Computed values

Au$_4$Pd$_3$Hf$_2$ (No. 12) by r2SCAN meta-GGA => imaginary dielectric function ε$_2$ (interband only) at 0.5 eV 47, imaginary dielectric function ε$_2$ (interband only) at 0.75 eV 35, imaginary dielectric function ε$_2$ (interband only) at 1 eV 25, imaginary dielectric function ε$_2$ (interband only) at 1.25 eV 19, imaginary dielectric function ε$_2$ (interband only) at 1.5 eV 21, imaginary dielectric function ε$_2$ (interband only) at 2 eV 20
Ag$_3$GeSe$_2$S$_2$ (No. 5) by r2SCAN meta-GGA => imaginary dielectric function ε$_2$ (interband only) at 0.5 eV 18, imaginary dielectric function ε$_2$ (interband only) at 0.75 eV 10, imaginary dielectric function ε$_2$ (interband only) at 1 eV 5.5, imaginary dielectric function ε$_2$ (interband only) at 1.25 eV 2.6, imaginary dielectric function ε$_2$ (interband only) at 1.5 eV 1.2, imaginary dielectric function ε$_2$ (interband only) at 2 eV 0.94